r²SCAN gives AuNi2Rh (P4/mmm, tetragonal) a volume of the conventional unit cell (4 atoms) of 53.00 Å³. PBEsol predicts that Cu3PSe4 (Pmn21) has a unit cell volume of 320.2 Å³, a number of atoms in the cell of 16 and a volume per atom of 20.01 Å³. SevenNet-0+D3(BJ) (machine-learned potential) predicts that Cd2InO6Sb (R3, rhombohedral) has a cell volume (hexagonal axes) of 385.9 Å³ and a number of formula units Z of 3. HSE06+D3 gives 1T-ZrS2 (P-3m1) a volume of the unit cell of 64.14 Å³ and a number of atoms in the cell of 3. MACE-MPA-0 (machine-learned potential) predicts that Al3CoNiRu (P4mm, tetragonal) has a conventional cell volume (6 atoms) of 74.78 Å³ and a volume per atom of 12.46 Å³. PBEsol gives Al4NP3 (Amm2, orthorhombic) a unit cell volume of 280.1 Å³ and a number of formula units Z of 2. r²SCAN gives Pd2ZnAl (P4/mmm) a volume of the unit cell of 56.24 Å³ and a number of formula units Z of 1. GFN1-xTB (tight binding) predicts that AlIn5N6 (P31m, trigonal) has a unit cell volume (12 atoms) of 197.8 Å³. PET-MAD-S 1.6 (machine-learned potential) gives TaNb6 (I4/mmm) a conventional cell volume (14 atoms) of 255.1 Å³. PBEsol gives TaW3Ag (Cm) a volume of the unit cell of 162.0 Å³ and a number of formula units Z of 2. r²SCAN predicts that Ga2MgRu (Fm-3m, cubic) has a cell volume V (16 atoms) of 236.8 Å³. r2SCAN+D3(BJ) gives HfZrTa2Se8 (P2/m) a conventional cell volume of 281.7 Å³, a number of atoms in the cell of 12 and a volume per atom of 23.48 Å³. HISS gives Ce2O2Te (P-3m1) a unit cell volume of 108.7 Å³ and a number of atoms in the cell of 5. r2SCAN+rVV10 predicts that rock-salt CdS (Fm-3m) has a cell volume of 159.9 Å³ and a number of atoms in the cell of 8. PBE predicts that Cl7Fe2Na (P2_1, monoclinic) has a cell volume V (20 atoms) of 720.6 Å³ and a volume per atom of 36.03 Å³. HSE06 predicts that AsPSn2 (R3m, rhombohedral) has a unit cell volume (hexagonal axes) of 355.6 Å³, a number of formula units Z of 3 and a volume per atom of 29.63 Å³. GAM gives Mo2Ru (Cmme) a unit cell volume of 182.1 Å³ and a number of atoms in the cell of 12. r²SCAN predicts that Heusler AlMnPd2 (Fm-3m, cubic) has a volume of the unit cell of 232.6 Å³, a number of formula units Z of 4 and a volume per atom of 14.54 Å³. r²SCAN gives Dy2O2(SO4) (dysprosium oxysulfate) (C2/c, monoclinic) a volume of the conventional unit cell of 420.1 Å³, a number of formula units Z of 4 and a volume per atom of 11.67 Å³. vdW-DF-cx gives GeSSb2Te3 (R3m, rhombohedral) a cell volume V (hexagonal axes, Z = 3) of 590.1 Å³. WC gives Hf2MoIn (P4/mmm) a unit cell volume (4 atoms) of 78.24 Å³. PBE gives CaPb3S2Se2 (R-3m, rhombohedral) a conventional cell volume (hexagonal axes, 24 atoms) of 669.5 Å³. PBE+D3(BJ) gives H2Mg4O5 (P-3m1, trigonal) a unit cell volume of 94.01 Å³ and a number of formula units Z of 1. r2SCAN+rVV10 predicts that KS5Sc3 (Pnma, orthorhombic) has a cell volume of 823.3 Å³, a number of formula units Z of 4 and a volume per atom of 22.87 Å³. PBEsol predicts that Hf3NbRh12 (Im-3m) has a volume of the unit cell (Z = 2) of 466.3 Å³. r2SCAN+D3(BJ)-ATM gives Ba3Sc2Cu2O5S2 (I4/mmm) a conventional cell volume of 460.8 Å³ and a number of formula units Z of 2. rVV10 gives SiGe (P3m1) a unit-cell volume of 133.8 Å³ and a number of formula units Z of 3. PBEsol gives In2BP3 (I-4m2) a conventional cell volume of 240.7 Å³, a number of formula units Z of 2 and a volume per atom of 20.05 Å³. HSE06 gives Ca2Fe2Cu (Immm) (remark: not the ground state; doubtful: it relaxed to a cell whose proportions differ from the given one's by over 8%) a unit cell volume (Z = 2) of 227.7 Å³. SevenNet-0 (machine-learned potential) predicts that CoLaPt3Rh (Imma, orthorhombic) (remark: not the ground state) has a conventional cell volume of 431.9 Å³ and a number of formula units Z of 4. PET-MAD-S 1.6 (machine-learned potential) gives FN2Rb2 (C2/m, monoclinic) a cell volume (10 atoms) of 214.6 Å³ and a volume per atom of 21.46 Å³. MEAM (force field) predicts that L10 NiPd has a conventional cell volume (Z = 1) of 26.24 Å³ and a volume per atom of 13.12 Å³.